First-principles data

## ZnMoN2 [P63mc], +3% biaxial strain in the (10-10) plane
PBEsol results
V/N: 10.8 Å³ per atom

## orthorhombic barium imide [Cmcm, No. 63]
r2SCAN results
convex hull distance ΔE_hull: 0.0 meV per atom
E_coh per atom: 3.80 eV atom⁻¹
theoretical density: 4.63 g/cm3

## tetragonal GaBa4As4 [P42/nmc, No. 137]
r²SCAN+rVV10 results
elastic stiffness C11: 60.0 GPa
elastic stiffness C12: 38.8 GPa
elastic stiffness C13: 22.9 GPa
elastic stiffness C33: 71.4 GPa
elastic stiffness C44: 15.3 GPa
elastic stiffness C66: 28.2 GPa

## YPb3 [Pm-3m]
r2SCAN results
calculated energy gap including spin-orbit interaction: 0.00 eV
experiment: band gap = 0 eV (L1_2, a metal, no gap)